Crystal; Space group; Case; Functional; Result
tetragonal sodium thallium manganese chloride (NaTl2MnCl6); I4/m; -; r2SCAN+U+rVV10; "hole effective mass in the ab plane 2.7 mₑ; mh* (∥ c) 2.6 mₑ"
Pd6BiSb2; P-62m; -; DFT (r2SCAN); "elastic constant C11 184 GPa; elastic constant C12 145 GPa; elastic constant C13 103 GPa; elastic constant C33 131 GPa; elastic constant C44 18.0 GPa"
monoclinic lithium hafnium iridium oxide (Li4HfIrO6); C2; -; DFT (r2SCAN); "electron DOS effective mass 6.7 mₑ; Nc at room temperature 4.4e+20 cm⁻³; energy difference from the first conduction band to the next with the same spin 2.62 eV; mh 4.4 mₑ; mdh* 4.1 mₑ; NV (300 K) 2.1e+20 cm⁻³"
Cmcm ZrSi(001) on R3m GeTe(11-20); -; -; r2SCAN+rVV10; "minimum distance across the interface d_min 2.37 Å; interface dipole -1.04 eV"
ZrTiSiGe; Pm; neutral Ti vacancy (7-fold site), 32-atom cell, from the pure elements; DFT-PBEsol; ΔEf 2.73 eV
orthorhombic technetium iron germanide (TcFe6Ge); Cmmm; -; DFT (r2SCAN); heat of formation 0.06 eV/atom
Fe3CoNi8; Cmmm; -; PET-OMat-S (machine-learned potential); "arithmetic mean of the Voigt and Reuss shear moduli 95.63 GPa; Young's modulus (Voigt–Reuss–Hill average) 241.7 GPa; isotropic Poisson ratio (VRH) 0.264; polycrystalline P-wave velocity 5.833 km s⁻¹; speed of sound (shear waves, polycrystal) 3.305 km s⁻¹; Debye temperature (elastic) 492.0 K"
monoclinic calcium nickel silicide (Ca2Ni3Si2); C2/m; -; DFT (r2SCAN); "Ni–Si nearest-neighbor distance 2.25 Å; Ca–Ni nearest-neighbor distance 2.94 Å"
Mn2TaAl; Fm-3m; -; DFT (r2SCAN); "elastic constant C11 169 GPa; elastic constant C12 82.9 GPa; elastic constant C44 109 GPa"
tetragonal La-Ag-Al compound La5AgAl4; P4/mmm; -; DFT (r2SCAN); "optical absorption per unit volume of a small spherical particle in water between 400 and 700 nm 15 μm²/μm³; optical absorption per unit volume of a small spherical particle in water between 700 and 1350 nm 3.5 μm²/μm³"
rhombohedral chromium vanadium molybdenum oxide (Cr2VMoO6); R3; 600 K; r2SCAN+U; "median free path of the heat carriers 26 nm; median heat-carrier speed 3.8 km s⁻¹; median lifetime of heat-carrying phonons 5.8 ps"
monoclinic strontium manganese nitride (Sr5MnN5); C2/m; -; DFT (r2SCAN); "average Bader charge of Sr 1.37 e; average Bader charge of Mn 1.52 e; average Bader charge of N -1.61 e"
Y4RhSeS2; P2/m; -; DFT (r2SCAN); "⟨V_Bader⟩(Y) 15.5 Å³; ⟨V_Bader⟩(Rh) 32.1 Å³; ⟨V_Bader⟩(Se) 30.8 Å³; ⟨V_Bader⟩(S) 28.3 Å³"
monoclinic TiTeSe4; P2/m; -; r2SCAN+rVV10; conduction-band effective mass 0.81 mₑ
LiCe3S6; Cmc21; -; DFT (r2SCAN); heat of formation -2.06 eV/atom
hexagonal BaLuGe4N7; P63mc; -; r2SCAN shifted to the HSE06 gap; "n∞ 2.27; ion-clamped dielectric constant 5.15; 589 nm refractive index 2.34; Δn (long-wavelength limit) 0.019; birefringence value (Δn) at λ = 589 nm 0.025; Abbe number 24"